First-principles data

Calculations on Al6GaP3As4 in R3m with SCAN+rVV10 yield a unit cell volume (hexagonal axes) of 909.2 Å³, a number of formula units Z of 3 and a volume per atom of 21.65 Å³.